DFT results

* Bi1 Mg1 Pt1 (F$\bar{4}$3m, #216): LDA volume 21.7 Å³/atom
* Al2 Cu2 Hg1 S5 (Cm, #8): MACE-MPA-0 (machine-learned potential) energy of formation -0.65 eV/atom
* F2 O2 Rb1 (C2/m, #12): AM05 (remark: doubtful: it relaxed to a cell whose proportions differ from the given one's by over 8%) volume 22.2 Å³/atom
* Br4 Ge1 Pb1 (P2/m, #10): rVV10 energy of formation -1.02 eV/atom
* Co2 Ge1 Mn2 Si1 V2 (P$\bar{4}$m2, #115): r2SCAN + spin-orbit coupling spin magnetisation 0.25 T
* Ga6 Mg5 Sc1 (Immm, #71): r2SCAN wavelength (dip in reflectance) 410 nm, reflectance (dip in reflectance) 65 %
* Sr2PtZn2 (C2/m): r2SCAN (remark: metallic, and in good metals electrons carry most of the heat) bulk over shear modulus 2.46, longitudinal sound speed 3.14 km/s, transverse sound speed 1.61 km/s, mean sound speed 1.80 km/s, Debye temperature 180 K, minimum lattice thermal conductivity 0.40 W/(m K)
* Al1 Cu2 Pt2 (I4/mmm, #139), on the lattice of Co2Cu2Al: r2SCAN (remark: doubtful: it relaxed to a cell whose proportions differ from the given one's by over 8%) lowest optical phonon at the zone centre (negative if imaginary) 98.96 cm⁻¹